DFT results

CsRbTl2I4 [P2/m] by HISS -> computed widest gap near the Fermi level 3.953 eV, computed gap between filled and empty levels 3.953 eV
TiN(100)–1L MoTe2 interface by r2SCAN+rVV10 with HSE06 band edges (remark: this method failed a lab check: a barrier's change between two contacts, against spectra) -> electron barrier 0.198 eV, hole barrier 1.178 eV
MgFe3Rh4 [Pmmm] by DFT (r2SCAN) -> magnetisation 1.45 T, spin polarisation at Fermi level -43 %
K2NdP2S7 [P21/c] by r2SCAN+rVV10 (remark: 4f levels left out) -> energy above hull 0.0 meV/atom, density 2.81 g/cm³
Cs8H3Br4Cl [R-3m] by hybrid DFT (HSE06) -> computed band gap 4.21 eV
Ni2Pd3O8 [C2/m] by hybrid DFT (HSE06) -> computed band gap 2.43 eV
HgZnTe2 [Cm] by r2SCAN+rVV10 -> hole mass (along b) 0.18 m_e, hole mass (at 23° from the normal to the ab plane) 0.54 m_e, hole mass (at 3° from [10−1]) 1.4 m_e
AlV3O9 [C2/c], Cl incorporated on the O sublattice, 8f site at (0.17, 0.04, 0.85) by r2SCAN with HSE06 band edges (remark: further charges may be stable) -> zero phonon line (hole capture at charge 0) 2.64 eV, relaxation energy (hole capture at charge 0) 0.69 eV, mean phonon energy (hole capture at charge 0) 90 meV, emission peak if radiative (hole capture at charge 0) 1.95 eV, emission width at 300 K (hole capture at charge 0) 0.61 eV
TaOsAs(110) surface [Pnma] by r2SCAN+rVV10 -> surface energy 1.68 J/m2
La6GeP2Te3 [C2/m] by r2SCAN+rVV10 -> band centre from the Fermi level (filled shells, Ge 4p) -1.30 eV, electrons per atom (filled shells, P 3p) 3.8, band centre from the Fermi level (filled shells, P 3p) -2.57 eV, electrons per atom (filled shells, Te 5s) 1.6, band centre from the Fermi level (filled shells, Te 5s) -11.76 eV, electrons per atom (filled shells, Te 5p) 4.4
BiMn2O2(PO4) [Pnma] by hybrid DFT (HSE06) -> computed least direct gap 3.44 eV, computed band gap with spin-orbit coupling 3.00 eV
CuAgC4N6 [C2/m], superlattice, 1/1 stacking by EV93 (remark: doubtful) -> hole mass (harmonic mean over directions) 6.326 m_e
Cd2HgZnS4 [R3m], +1% strain applied along the [1-100] axis by hybrid DFT (HSE06) -> lowest optical phonon at the zone centre (negative if imaginary) 28.86 cm⁻¹
PtAu3Ga2 [Cmc2_1] by DFT (r2SCAN) -> reflectance (450 nm) 61 %, reflectance (550 nm) 64 %, reflectance (633 nm) 64 %, reflectance (650 nm) 64 %
BaAg2Sn2 [I4/mmm], dilute solid solution of calcium by DFT (r2SCAN) (remark: it replaces Ba) -> heat of solution at saturation 0.39 eV, change of volume -11.4 Å³ per solute atom
Bi2Ge2S5 [P-3m1], S-on-Ge antisite defect by r2SCAN+rVV10, against HSE06's band edges -> defect's donor level, below the conduction-band bottom 0.82 eV, defect's acceptor level, above the valence-band top 0.17 eV, defect's deepest level, from the nearer band edge 0.17 eV